Calculated properties

Cs₃SnGe₂Cl₉ (#164) was studied in r2SCAN+rVV10, where its atomic volume equals 30.2 A^3/atom.
Within GGA-PBEsol, In4Pb (P-3m1) is found to have an atomic volume of 26.4 A^3/atom.
In the lab, CoO (Fm-3m) shows a formation enthalpy of -56.9 kcal/mol, or -1.23 eV/atom (298 K). Within r2SCANh, cubic cobaltous oxide (#225) is found to have a formation energy from the elements of -1.38 eV/atom.
Within r2SCAN+rVV10, C₁₃H₁₆AgClN₂ (#2) is found to have a convex hull distance ΔE_hull of 175 meV per atom, an atomisation energy per atom of 4.68 eV/atom and a crystal density of 1.77 g/cc.
Ag₂MgSnSe₄ (#121) was studied in r2SCAN+rVV10 (remark: without LO-TO splitting), where its highest-frequency Γ mode without LO–TO splitting equals 287 1/cm.
Zn-site Na neighboring a vacant Zn site (Na_Zn–Va_Zn) in zincite (zinc monoxide) was studied in HSE (remark: the host may rearrange around Na_Zn–v_Zn(0); a level of Na_Zn may be missing), where its association energy for (Na_Zn–Va_Zn)⁰ formed from Na_Zn⁻ + Va_Zn⁺ (positive means attraction) equals 1.34 eV.
Zr2TaC2N (P3m1) was studied in r²SCAN, where its atomic volume equals 12.1 A^3/atom.
Within r²SCAN, DyRhIn (P-62m) is found to have a Rh–In nearest-neighbor distance of 2.73 Å and a Dy–Rh nearest-neighbor distance of 2.99 Å.
Within r²SCAN, InGa₂F₉ (#150) is found to have an incompressibility of 29 GPa.
Within r²SCAN, As substituting for Si (next to 6 Mo, 3 Si and 1 Ti) in Ti2Mo4Si5 (C2/c) (1 in 20) is found to have a density of states N(E) averaged over approximately E_F ± 0.4 eV of 0.593 states/eV per atom.
Within r²SCAN, Ti₆PtGa (#200) (remark: the magnetic order is undecided) is found to have a net spin moment of 0.09 μB/atom.
Within r²SCAN, Mg₂Ni₃Ga₂ (#166) is found to have a calculated energy band gap of 0.00 eV.